Calculated properties

Compound, Symmetry, Method, Result
Cd₃BeTe₄, No. 36, HSE, volume of the unit cell (32 atoms) 1010 Å³
MgCdZn₂S₄, No. 8, r²SCAN, volume of the unit cell 347.2 Å³; number of formula units Z 2